Calculated properties

orthorhombic MgSrSi in Pnma, Al atom occupying a Mg lattice site, growth conditions most conducive to defect formation
functional: r²SCAN with HSE06 band edges
formation energy with Fermi level in mid gap: 0.33 eV